Calculated properties

[linear response in PBEsol] YAu₂Si₂ in I4/mmm: electron-phonon coupling λ = 0.36